Q: What does r2SCAN+rVV10 give for AgLa$_{5}$Se$_{8}$ in I-4, tetragonal?
A: The electron effective mass is 0.83 m_e.

Task: estimate the HSE06 with r2SCAN's spin-orbit shift result for a HfSe$_{2}$/HfSSe van der Waals heterostructure.
Answer: computed lower sheet's gap 1.41 eV and computed upper sheet's gap 1.13 eV

Task: estimate the r²SCAN result for Rh$_{4}$SbSc$_{3}$Te$_{3}$Ti in P-43m, cubic.
Answer: volume 20.2 Å³/atom

Q: What does r2SCAN+rVV10 give for AsBi$_{3}$Sc$_{4}$ in Cmmm, orthorhombic?
A: The elastic constant (C11) is 125 GPa, the elastic constant (C12) is 26.9 GPa, the elastic constant (C13) is 64.7 GPa, the elastic constant (C22) is 161 GPa, the elastic constant (C23) is 27.4 GPa and the elastic constant (C33) is 122 GPa.

Q: What does r²SCAN give for NaScIn2F6 in R3m?
A: The nearest neighbours (Sc–F) is 2.02 Å, the nearest neighbours (Na–F) is 2.26 Å and the nearest neighbours (In–F) is 2.55 Å.

Q: What does r2SCAN + SOC give for Ba$_{2}$CaP$_{2}$ in P2$_{1}$/c, monoclinic?
A: The undoped conductivity over relaxation time (best conducting, 900 K) is 0.00024 ×10¹⁸ per Ω m s, the undoped conductivity over relaxation time (second, 900 K) is 9.6e-05 ×10¹⁸ per Ω m s and the undoped conductivity over relaxation time (third, 900 K) is 8.5e-05 ×10¹⁸ per Ω m s.

Q: What does HSE06 + SOC give for electrons in YScO3 in P63cm?
A: The Seebeck coefficient at 900 K (doping 1e+18 per cm³) is -732 μV/K, the Seebeck coefficient at 900 K (doping 1e+19 per cm³) is -534 μV/K, the Seebeck coefficient at 900 K (doping 1e+20 per cm³) is -335 μV/K and the Seebeck coefficient at 900 K (doping 1e+21 per cm³) is -140 μV/K.

Q: What does r2SCAN+rVV10 give for PaSe$_{4}$Tl$_{4}$ in C2/m, monoclinic?
A: The formation energy is -0.88 eV/atom.

Q: What does r²SCAN give for HfNi$_{2}$Zr in Amm2, orthorhombic?
A: The colour CIELAB (L*) is 78, the colour CIELAB (a*) is -1, the colour CIELAB (b*) is 4 and the colour CIELAB (C*) is 4.

Q: What does r2SCAN+rVV10 give for a (10-12)-oriented surface of AgBiCa in P6$_{3}$mc, hexagonal (top layer a half layer of Ag, then Bi and 2 Ca)?
A: The work function is 3.20 eV.

Task: estimate the r²SCAN result for GaMn$_{2}$Pd$_{3}$ in Cmmm, orthorhombic.
Answer: resistivity times mean free path along worst axis 32.9 ×10⁻¹⁶ Ω m²

Q: What does r2SCAN+rVV10 with HSE06 band edges give for a H$_\text{i}$ center in MoSe$_{16}$W$_{7}$ in P-6m2, hexagonal?
A: The zero phonon line (hole capture at charge 0) is 1.12 eV, the relaxation energy (hole capture at charge 0) is 0.12 eV, the mean phonon energy (hole capture at charge 0) is 25 meV, the lower bound on the Huang Rhys factor (hole capture at charge 0) is 4.7, the classical barrier to nonradiative capture (hole capture at charge 0) is 2.12 eV and the emission peak if radiative (hole capture at charge 0) is 1.00 eV.

Task: estimate the r2SCAN+rVV10 shifted to the HSE06 gap result for AsCdIZn in R3m, rhombohedral.
Answer: refractive index at 589 nm (across c) 3.12 and refractive index at 589 nm (along c) 2.90

Q: What does r2SCAN+rVV10 give for a film of Al(001) on YF$_{3}$(010)?
A: The spacing is 2.18 Å.

Q: What does r2SCAN+D3 give for GaNTi$_{2}$ in P6$_{3}$/mmc, hexagonal?
A: The formation energy is -1.37 eV/atom.

Q: What does r²SCAN give for CuV2O6 in C2/c?
A: The highest phonon frequency is 1018 cm-1, the highest longitudinal phonon frequency at gamma is 1018 cm-1, the mean phonon frequency is 396 cm-1, the Debye temperature of the mean phonon frequency is 760 K, the widest phonon gap is 55 cm-1 and the zero point energy is 73.7 meV/atom.